Computed values

crystal	symmetry	functional	bulk modulus [GPa]
orthorhombic AlZnMg	No. 62	r2SCAN	68